Formula	Space group	System	Theory	Result	experiment
ZrPd6Au5	Cmmm	-	r²SCAN	reflectance at 450 nm 59 %; reflectance at 550 nm 59 %; reflectance at 633 nm 58 %; reflectance at 650 nm 58 %	-
NiO	Fm-3m	double counting: following, bands: r2scan, kelvin: 600	r2SCAN+DMFT at 600 K with no U on the anions, paramagnetic	paramagnetic DMFT band gap 3.0 eV; max. long-lived local moment mz (DMFT, PM phase) 1.83 Bohr magnetons; maximum instantaneous local moment along a single axis (DMFT) 1.87 Bohr magnetons	NiO (rock salt, Fm-3m): band gap = 3.7 eV